Computed values

NaHoSe$_2$ (R$\bar{3}$m, #166) by r2SCAN+rVV10 → unit cell volume (hexagonal axes) 297.4 Å³, number of atoms in the cell 12
Tl3BO3 (P63/m) by r2SCAN+rVV10 → unit cell volume 270.2 Å³, number of formula units Z 2
SbVS$_4$ (P6$_3$/mmc, #194) by PBE+D3(BJ) → unit cell volume (Z = 2) 232.2 Å³
MnCl$_2$ (C2/m, #12) by rev-vdW-DF2 → unit cell volume (Z = 2) 133.5 Å³
Ga2Al2As3Sb (Cmm2) by GFN1-xTB (tight binding) → unit cell volume 382.5 Å³, number of formula units Z 2
PtZn$_8$ (I4/mmm, #139) by PET-OMAD-S (machine-learned potential) → unit cell volume 249.5 Å³, number of atoms in the cell 18
WSeS (P$\bar{6}$m2, #187) by r2SCAN+rVV10 → unit cell volume 116.0 Å³, number of formula units Z 2, volume per atom 19.34 Å³
α-GeTe by PET-OMat-S (machine-learned potential) → unit cell volume (hexagonal axes, Z = 3) 170.2 Å³
CaZrPb$_2$Si$_2$ (Imm2, #44) by PET-OMat-S (machine-learned potential) → unit cell volume (Z = 2) 308.9 Å³, volume per atom 25.74 Å³
LaAg$_2$In (Fm$\bar{3}$m, #225) by PBEsol → unit cell volume 359.0 Å³, number of formula units Z 4, volume per atom 22.44 Å³
Sr$_2$SbNbO$_6$ (P4/mmm, #123) by PBE → unit cell volume 146.3 Å³, number of formula units Z 1
Ti3WSi8 (Amm2) by r2SCAN → unit cell volume 346.1 Å³, number of atoms in the cell 24
MnTiO2Br2 (Pmm2) by rev-vdW-DF2 → unit cell volume (6 atoms) 111.9 Å³, volume per atom 18.65 Å³
PdPbBr6 (R-3m) by r2SCAN+rVV10 → unit cell volume (hexagonal axes) 765.0 Å³, number of formula units Z 3, volume per atom 31.87 Å³
Zr$_3$Au$_6$Fe$_2$Co (C2/m, #12) by PBEsol → unit cell volume 383.6 Å³, number of formula units Z 2
PbSn2MgTe4 (Pmm2) by PBEsol → unit cell volume 244.6 Å³, number of atoms in the cell 8